First-principles data

Crystal & Symmetry & Method & Remark & Result \\
\hline
tetragonal Ba-Sr-Pb compound BaSrPb & P4/nmm & SCAN & - & conventional cell volume 260.8 Å³; number of atoms in the cell 6; volume per atom 43.47 Å³ \\
NiTe & I4/m & PBEsol & - & conventional cell volume (16 atoms) 309.9 Å³; volume per atom 19.37 Å³ \\
monoclinic indium gallium aluminum antimonide InGa$_{2}$Al$_{3}$Sb$_{6}$ & Cm & PET-MAD-S 1.6 (machine-learned potential) & - & conventional cell volume 724.0 Å³; number of formula units Z 2 \\
rhombohedral NbSBr & R3m & r2SCAN & - & conventional cell volume (hexagonal axes, 36 atoms) 823.3 Å³ \\
Mn2AlB2 MAB phase & Cmmm & CHGNet 0.3.0 (machine-learned potential) & - & conventional cell volume 92.61 Å³; number of atoms in the cell 10 \\
tetragonal calcium tin sulfide CaSnS$_{2}$ & P4/mmm & HSE06 & - & conventional cell volume (4 atoms) 95.67 Å³; volume per atom 23.92 Å³ \\
orthorhombic MgCO$_{3}$ & Pmmn & PBE & - & conventional cell volume (10 atoms) 101.1 Å³ \\
cubic Ta-Zn compound TaZn$_{3}$ & Pm$\bar{3}$m & r2SCAN+rVV10 & - & conventional cell volume (Z = 1) 58.32 Å³ \\
LaFeIrSi2 & C2 & PBEsol & - & conventional cell volume (30 atoms) 496.2 Å³ \\
CsYSeS & P21/m & r2SCAN & - & conventional cell volume 246.8 Å³; number of formula units Z 2; volume per atom 30.85 Å³ \\
cubic Pr-Y-Mg compound PrYMg$_{4}$ & F$\bar{4}$3m & r2SCAN & - & conventional cell volume 643.4 Å³; number of formula units Z 4; volume per atom 26.81 Å³ \\
C13H13Cl2NO & P21 & r2SCAN+rVV10 & - & conventional cell volume (Z = 2) 590.4 Å³ \\
cubic Co-Au compound CoAu$_{3}$ & Pm$\bar{3}$m & EAM (force field) & not the ground state & conventional cell volume 61.98 Å³; number of atoms in the cell 4 \\
orthorhombic zirconium molybdenum carbide ZrMo$_{2}$C$_{2}$ & Immm & PBEsol & - & conventional cell volume (10 atoms) 131.0 Å³ \\
zinc-blende SiGe & F-43m & SevenNet-0 (machine-learned potential) & - & conventional cell volume 175.3 Å³; number of formula units Z 4 \\
monoclinic gallium titanium sulfide Ga$_{2}$TiS$_{5}$ & P2/c & r2SCAN+rVV10 & - & conventional cell volume 1329 Å³; number of formula units Z 8; volume per atom 20.76 Å³ \\
tetragonal rhenium gallium germanide ReGa$_{2}$Ge & P4$_{2}$/mnm & r2SCAN & - & conventional cell volume 293.4 Å³; number of formula units Z 4; volume per atom 18.34 Å³ \\
cubic nickel gold selenide Ni$_{3}$AuSe & Pm$\bar{3}$m & PET-MAD-S 1.6 (machine-learned potential) & - & conventional cell volume 79.13 Å³; number of formula units Z 1; volume per atom 15.83 Å³ \\
orthorhombic Y-Pd-Pt compound Y$_{2}$Pd$_{3}$Pt$_{3}$ & Pmmm & r2SCAN & - & conventional cell volume 137.5 Å³; number of atoms in the cell 8 \\
ordered Hf$_{0.5}$Zr$_{0.5}$O$_{2}$ & Pc & PBEsol & - & conventional cell volume (12 atoms) 133.4 Å³ \\
NbTa2 & Fd-3m & SevenNet-0 (machine-learned potential) & - & conventional cell volume 453.9 Å³; number of atoms in the cell 24 \\
monoclinic ordered Hg$_{0.5}$Cd$_{0.5}$O & C2/m & r2SCANh & - & conventional cell volume (8 atoms) 128.0 Å³ \\
NaI & Fm-3m & PBEsol & - & conventional cell volume (8 atoms) 262.9 Å³ \\
orthorhombic BiY$_{4}$AsO$_{4}$ & Cmmm & HSE06 & - & conventional cell volume 382.9 Å³; number of formula units Z 2; volume per atom 19.15 Å³ \\
tetragonal silver barium tin telluride Ag$_{2}$BaSnTe$_{4}$ & I$\bar{4}$2m & r2SCAN+rVV10 & - & conventional cell volume 534.1 Å³; number of atoms in the cell 16; volume per atom 33.38 Å³ \\
monoclinic GaAlInScN$_{4}$ & P2/m & PBEsol & - & conventional cell volume 83.12 Å³; number of formula units Z 1 \\
cubic terbium telluride TbTe & Fm$\bar{3}$m & r2SCAN+rVV10 & - & conventional cell volume (8 atoms) 232.2 Å³ \\
monoclinic magnesium tin oxide MgSn$_{2}$O$_{3}$ & P2$_{1}$/m & MACE-MPA-0 (machine-learned potential) & doubtful: it relaxed to a cell whose proportions differ from the given one's by over 8% & conventional cell volume (Z = 2) 225.4 Å³ \\
hexagonal aluminum rhodium oxide AlRhO$_{3}$ & P6$_{3}$/mmc & r2SCAN & - & conventional cell volume (Z = 2) 97.70 Å³ \\
cubic LiKSeO$_{4}$ & F$\bar{4}$3m & HSE06 & - & conventional cell volume (Z = 4) 521.5 Å³ \\
cubic lithium silver calcium fluoride Li$_{4}$Ag$_{3}$CaF$_{12}$ & Im$\bar{3}$ & r2SCAN & - & conventional cell volume (Z = 2) 428.4 Å³ \\
Co2NiPt & I4/mmm & EAM (force field) & - & conventional cell volume 93.93 Å³; number of formula units Z 2 \\